1. Al₆P₅As (space group C222): BEEF-vdW unit-cell volume 510.7 Å³, number of atoms in the cell 24